First-principles data

r2SCAN predicts that Zn3ScAlO6 in R3m (at 300 K) has a median speed of heat-carrying phonons along the lowest-κ direction of 2.8 km/s and a median τ of heat-carrying phonons along the direction of lowest κ of 49 ps.

r2SCAN predicts that NbMoCN in R3m (at 10 GPa) has an electronic density of states near the Fermi level (within about 0.2 eV) of 0.361 states/eV per atom and an avg. Fermi velocity v$_F$ of 5.551 10⁵ m/s.

r2SCAN+rVV10 with HSE06 band edges gives BP (110) [F$\bar{4}$3m] deposited on SnS (100) [Pnma] a conduction band lineup (BP measured from SnS) of 0.77 eV.

HSE06 predicts that UMoO5 in C2/c, no. 15 has a computed bandgap energy of 0.68 eV.